Simulation summary

compound, theory, calculated band gap of PtSSe [eV], calculated band gap of WSSe [eV]
monolayer WSSe stacked on monolayer PtSSe, HSE06 with r2SCAN's spin-orbit shift, 2.11, 1.90